Computed values

With r²SCAN+U, we obtain for Sr2MnO2Cl2 (I4/mmm) a density of 4.23 g/cm³. With PBE, we obtain for C15 ZrW2 a density of 13.58 g/cm³, an energy above competing phases of -145 meV/atom, a cohesive energy of 7.81 eV/atom and a states at Fermi level of 0.44 per eV per atom. Measurements on it find a density of 14.31 g/cm³ (Cu2Mg type). With r2SCAN, we obtain for MgWC2 (R-3m) a density of 8.89 g/cm³, a cohesive energy of 5.99 eV/atom and a states at Fermi level of 0.187 per eV per atom. With r2SCAN, we obtain for K2SrCr2O8 (R-3m) a density of 3.42 g/cm³, an energy above competing phases of -10 meV/atom and a cohesive energy of 4.90 eV/atom. With r2SCAN, we obtain for Sc2OsIr (Fm-3m) a density of 11.92 g/cm³, a cohesive energy of 6.60 eV/atom and a states at Fermi level of 0.47 per eV per atom. With r2SCAN, we obtain for AcPt2 (I41/amd) a density of 13.81 g/cm³, an energy above competing phases of 17 meV/atom, a cohesive energy of 6.07 eV/atom and a states at Fermi level of 0.44 per eV per atom. Calculations on MgPtSi (Pnma) with PBE yield a density of 8.39 g/cm³, an energy above competing phases of -72 meV/atom, a cohesive energy of 4.59 eV/atom and a states at Fermi level of 0.31 per eV per atom. Calculations on Na2WReO6 (Fm-3m) with r2SCAN yield a density of 7.35 g/cm³, an energy above competing phases of 38 meV/atom, a cohesive energy of 5.56 eV/atom and a states at Fermi level of 0.09 per eV per atom.